Calculations on 193Ir Mössbauer spectroscopy of CaGa2IrRh (space group I-4m2, No. 119) with r2SCAN yield an isomeric shift of iridium referred to Ir metal of -0.17 mm/s.

Calculations on 193Ir Mössbauer spectroscopy of B4Ca2Co3Ir2 (space group Fmmm, No. 69) with r2SCAN yield an isomeric shift of iridium referred to Ir metal of 0.34 mm/s.

With r2SCAN, we obtain for the 193Ir Mössbauer spectrum of Y3IrPtAl2Sn2 (space group Amm2) an isomeric shift of iridium referred to Ir metal of 1.02 mm/s.

With r2SCAN, we obtain for the 193Ir Mössbauer spectrum of Ti11Ir4Zn9 (space group Cmmm) an isomeric shift of iridium referred to Ir metal of 2.17 mm/s.